First-principles data

At the DFT-r2SCAN level, an antiperovskite TlY3C(310) slab shows a surface energy of 1.49 J/m².
According to r2SCAN+U, the chromium niobium oxide CrNbO4 (space group Pbcn, No. 60) has a formation energy of -2.76 eV per atom.
At the DFT-HSE06 level, WNaSiBP4 (space group R3m, No. 160) shows a computed least direct gap of 1.10 eV.
At the DFT-r2SCAN level, Mn3Si (space group Fm-3m) shows a site moments (Si) of 0.07 μB.
According to r2SCAN with HSE06 band edges, a ZrBi/Ge(111) Schottky junction (remark: this method failed its lab check) has an electron barrier of 0.59 eV and a hole barrier of 0.06 eV.
At the DFT-r2SCAN level, the Ca-Ag-Sn compound CaAg2Sn (space group Pmmn, No. 59) shows a mean Bader basin volume (Ca) of 14.4 Å³, a mean Bader basin volume (Ag) of 23.2 Å³ and a mean Bader basin volume (Sn) of 30.0 Å³.
At the DFT-r2SCAN level, the Cd-Au-Sn compound CdAuSn (space group F-43m, No. 216) shows a volume of 23.4 Å³ per atom.
According to DFT-r2SCAN, the Ti-Fe-Al compound TiFe6Al6 (space group Immm, No. 71) has a states at the Fermi level of 0.36 per eV per atom.
At the DFT-r2SCAN level, the Nb-Au compound NbAu (space group P4/mmm, No. 123) ((001) in-plane biaxial strain of -1%) (remark: doubtful) shows an energy relative to the unstrained cell of 1.806 meV/atom.
According to DFT-r2SCAN, Ti3SnO8 (space group Cmmm) has a shear modulus of 112 GPa and a Young's modulus of 290 GPa.
At the DFT-r2SCAN level, the Hf-Mn-Co compound Hf5MnCo4 (space group P4/mmm, No. 123) shows a mean Bader basin volume (Hf) of 14.1 Å³, a mean Bader basin volume (Mn) of 17.0 Å³ and a mean Bader basin volume (Co) of 17.6 Å³.
According to DFT-PBEsol, a neutral Zn antisite on the Pt site (Zn_{Pt}) in Sr-Pt-Cu-Zn compound SrPtCuZn (space group R3m, No. 160) (relative to the pure elements, supercell of 32 atoms) has a formation energy of 1.11 eV.
At the DFT-PBEsol level, the lithium scandium tin oxide LiScSn2O6 (space group R3, No. 146) (uniaxially strained by -1.2% along [0001]) (remark: without LO-TO splitting) shows a highest zone-center phonon of 676 cm⁻¹.
At the DFT-r2SCAN level, YAgIn (space group P-62m) shows a unscreened plasma energy of free electrons of 3.50 eV, a least unscreened plasma energy over polarisations of 2.13 eV, a lowest plasmon of 11.98 eV, a sunlight absorbed by an opaque piece of 42 %, a daylight through a 10 nm film of 27 % and a width of hyperbolic range of 0.00 eV.
At the DFT-r2SCAN level, the V-Co-Zn compound VCo6Zn5 (space group Cmmm, No. 65) shows a field gradient Vzz (V) of -0.39 ×10²¹ V/m², a field gradient's asymmetry (V) of 0.52, a quadrupole coupling size (V) of 0.496 MHz and a highest NQR line (V) of 0.103 MHz.
At the DFT-r2SCAN level, the strontium copper phosphide SrCu3P2 (space group C2/m, No. 12) shows a shear modulus of 47.1 GPa, a Young's modulus of 115 GPa, a Poisson ratio of 0.22 and a density of 5.86 g/cm³.
According to r2SCAN+U, Ca2MnO7P (space group Cm, No. 8) has a computed least direct gap of 1.99 eV.
At the r2SCAN+U level, the magnesium nickel aluminum oxide Mg30NiAlO32 (space group P4/mmm, No. 123) shows a mean Bader basin volume (Mg) of 4.5 Å³, a mean Bader basin volume (Ni) of 10.7 Å³, a mean Bader basin volume (Al) of 3.3 Å³ and a mean Bader basin volume (O) of 13.9 Å³.
According to DFT-r2SCAN, the Cr-Fe-Ir compound CrFe2Ir9 (space group P4/mmm, No. 123) has a nearest neighbours (Fe–Ir) of 2.66 Å, a nearest neighbours (Cr–Ir) of 2.68 Å and a nearest neighbours (Ir–Ir) of 2.68 Å.
At the Boltzmann equation in r2SCAN+rVV10 level, MnHfSi2Se6 (space group R3) (temperature: 300) (remark: without scattering by spins) shows a mean lattice thermal conductivity at 300 K by the Boltzmann equation in r2SCAN of 3.05 W/(m K), a lattice thermal conductivity in r2SCAN with dispersion forces at 300 K in the worst direction of 1.21 W/(m K) and a ratio of the best direction's lattice thermal conductivity to the worst's at 300 K by the Boltzmann equation in r2SCAN of 3.29.
According to PET-OMat-S+D3(BJ) (machine-learned potential), the yttrium indium sulfide YInS3 (space group Cmc21, No. 36) has a volume of 25.4 Å³ per atom.
At the DFT-r2SCAN level, WCoPt (space group Imm2) shows a lowest optical phonon at the zone centre (negative if imaginary) of 120.0 cm⁻¹.
At the r2SCAN with HSE06 band edges level, a N atom occupying an O lattice site (N_{O}) in lithium titanium oxide Li2Ti6O13 (space group C2/m, No. 12) (lattice site 4i, frac. coords [0.3, 0, 0.57]) (remark: further charges may be stable) shows a zero phonon line (electron capture at charge 0) of 2.99 eV, a relaxation energy (electron capture at charge 0) of 1.19 eV, a mean phonon energy (electron capture at charge 0) of 64 meV, a lower bound on the Huang Rhys factor (electron capture at charge 0) of 18.7 and an emission peak if radiative (electron capture at charge 0) of 1.80 eV.
According to DFT-r2SCAN, the sodium thallium osmium oxide Na2Tl3OsO6 (space group C2/m, No. 12) has a magnetic moment of 0.08 μB per atom.